Computed values

Q: What does PBEsol give for GaAlN2 (No. 8) (+0.75% biaxial strain in the (100) plane)?
A: The mean atomic volume is 11.0 Å³ per atom.

Q: What does r2SCAN give for BaLa2YRu (No. 123)?
A: The calculated electronic band gap is 0.00 eV.

Q: What does Boltzmann equation in r²SCAN give for Mg3Ta6O11 (No. 164) (temperature: 300)?
A: The average κ_L at 300 K (BTE, r2SCAN) is 16.98 W/m-K, the minimum principal component of κ_ph(300 K) from the BTE at the r²SCAN level is 13.58 W/m-K, the lattice thermal conductivity anisotropy ratio κ_max/κ_min at 300 K (BTE, r2SCAN) is 1.38, the average phonon broadening relative to mode frequency at 300 K from the BTE with the r2SCAN functional is 0.88 % and the wave-like tunneling fraction of the lattice thermal conductivity at 300 K from the Boltzmann transport equation with r2SCAN is 1.38 %.

Q: What does r²SCAN+rVV10 give for a-Zr34La1.8O51.4N12.8 (remark: a learned potential made the glass)?
A: The Cahill-Pohl minimum thermal conductivity at 300 K is 1.0 W/m-K, the κ_min (Cahill-Pohl, high-T limit) is 1.2 W/m-K, the longitudinal sound velocity is 5.89 km/s and the transverse acoustic velocity is 3.06 km/s.

Task: estimate the LDA result for Ge2Zn2STe3 (No. 123) (remark: doubtful: it includes the strain energy of another functional's geometry).
Answer: enthalpy of formation -0.15 eV atom⁻¹

Q: What does PBEsol give for AmI2 (No. 14)?
A: The net magnetic moment μ is 2.33 μB/atom.

Task: estimate the r²SCAN+rVV10 with HSE06 band edges result for a Nb3Au(100)/CaMnO3(010) Schottky contact (remark: this method failed a lab check: a barrier's change between two metals on one substrate).
Answer: Schottky barrier height for electrons -0.338 eV and Schottky barrier height for holes 2.25 eV

Q: What does r2SCAN give for Ta2MnNi9 (No. 123)?
A: The shear modulus G is 104 GPa, the Young's modulus (Y) is 270 GPa, the Poisson ratio is 0.29, the ρ is 11.1 g/cc, the bulk modulus −V(∂P/∂V) is 219 GPa and the Ranganathan–Ostoja-Starzewski anisotropy index is 0.44.

Q: What does r2SCAN give for LaYIn (I4mm)?
A: The net magnetic moment μ is 0.00 μB/atom.

Task: estimate the EAM (force field) result for WCu3 (No. 225) (-1.2% biaxial strain in the (001) plane).
Answer: mean atomic volume 13.3 Å³ per atom

Task: estimate the r2SCAN result for Ca2Tc3O8 (C2/m).
Answer: hole effective mass at 3° from the c axis 7.3 m₀, b-axis hole mass m_h,b 20 m₀ and hole effective mass at 3° from the normal to the bc plane 23 m₀

Q: What does r2SCAN give for Mg8Rh2Ga (No. 12)?
A: The (ρλ)_max (worst transport axis) is 24.1 ×10⁻¹⁶ Ω m².

Task: estimate the r2SCAN result for La5Pt2Si2 (No. 64).
Answer: net magnetization 0.024 T and P(E_F) 4 %

Q: What does r2SCAN give for PtCuGa (P3m1)?
A: The interband ε_2 at 3 eV is 9.0 and the interband ε_2 at 5 eV is 8.4.

Q: What does r²SCAN+rVV10 give for CsNa2SbS4 (No. 121)?
A: The Sb–S nearest-neighbor distance is 2.34 angstrom, the Na–S nearest-neighbor distance is 2.80 angstrom and the Cs–S nearest-neighbor distance is 3.49 angstrom.

Q: What does r2SCAN give for CuGaSTe (No. 9)?
A: The enthalpy of formation is -0.50 eV atom⁻¹.

Q: What does r2SCAN give for Ir2Al2Si (No. 164)?
A: The ρ is 10.32 g/cc, the cohesive energy per atom is 6.02 eV atom⁻¹ and the DOS at the Fermi level is 0.35 per eV per atom.

Task: estimate the r²SCAN+U+rVV10 result for belloite (Cu(OH)Cl).
Answer: net magnetic moment μ 0.00 μB/atom

Q: What does r²SCAN+U give for MnTi5(PO4)6 (No. 1)?
A: The mean atomic volume is 12.3 Å³ per atom.

Q: What does r2SCAN give for Mg2TaN3 (No. 36)?
A: The peak center of the strongest Raman line is 850 cm^-1, the percentage of the total Raman spectral area in the strongest line is 37, the scattering efficiency of the strongest Raman line is 180 ×10⁻⁹ per cm per sr, the sum of the scattering efficiencies of all Raman lines is 480 ×10⁻⁹ per cm per sr and the ⟨ε_∞⟩ is 4.89.

Q: What does PBEsol give for CaAlBSnO6 (No. 146)?
A: The enthalpy of formation is -2.42 eV atom⁻¹.

Task: estimate the r2SCAN result for Ba3In2O5Te (P4/mmm).
Answer: energy above the convex hull 0.0 meV per atom, cohesive energy per atom 4.78 eV atom⁻¹, ρ 6.48 g/cc and ΔH_f (incl. SOC) -2.291 eV atom⁻¹

Q: What does r²SCAN+rVV10 give for SrCuSb (No. 187)?
A: The bare plasma frequency ω_pl is 1.94 eV, the rms band velocity at the Fermi level is 4.26 ×10⁵ m/s, the product of resistivity and mean free path is 62.6 ×10⁻¹⁶ Ω m², the lowest plasma frequency ω_p is 1.45 eV, the maximum plasma frequency is 2.14 eV and the product of bulk resistivity and mean free path (ρ_0λ) along the optimal axis is 56.6 ×10⁻¹⁶ Ω m².

Task: estimate the HSE06 result for the (N_{O}–Sn_{Hf}) defect complex in monoclinic HfO2 (remark: the host may rearrange around N_O–Sn_Hf(+5); N_O(+5) may not be converged).
Answer: pairing energy for N_{O}^{5+} + Sn_{Hf}^{0} → (N_{O}-Sn_{Hf})^{5+} (positive means attraction) -0.03 eV

Q: What does PBEsol+D3(BJ) give for MgZnGeSiAs4 (No. 82)?
A: The enthalpy of formation is -0.14 eV atom⁻¹.

Task: estimate the vdW-DF-C09 result for Ti6InSn (No. 25) (remark: doubtful: it includes the strain energy of another functional's geometry).
Answer: enthalpy of formation -0.23 eV atom⁻¹

Task: estimate the WC result for La4GePTe2 (No. 10).
Answer: DOS within ~0.4 eV of E_F 0.338 states/eV per atom

Task: estimate the r2SCAN result for CsSb(PO4)2 (No. 148).
Answer: enthalpy of formation -2.19 eV atom⁻¹

Task: estimate the r2SCAN result for PbTh2N2 (No. 139).
Answer: Th–N nearest-neighbor distance 2.33 angstrom and Pb–Th nearest-neighbor distance 3.82 angstrom

Q: What does r²SCAN+rVV10 give for WMoO5 (No. 2)?
A: The ρ is 7.29 g/cc, the energy relative to competing phases is 11 meV per atom, the cohesive energy per atom is 6.34 eV atom⁻¹ and the DOS at the Fermi level is 0.09 per eV per atom.

Q: What does r²SCAN+rVV10 give for (ClO2)GeF5 (No. 20) (remark: has imaginary modes)?
A: The maximum imaginary frequency in the phonon spectrum (given as negative) is -38 cm^-1, the highest phonon frequency ω_max is 1370 cm^-1 and the highest LO phonon frequency at Γ is 1370 cm^-1.

Task: estimate the HSE06 result for the (Ge_{Al}–Zr_{Al}) defect complex in 2H-AlN.
Answer: defect magnetic moment μ in the q = +2 state 0 Bohr magnetons, defect magnetic moment μ in the q = 0 state 0 Bohr magnetons and defect magnetic moment μ in the q = -1 state 1 Bohr magnetons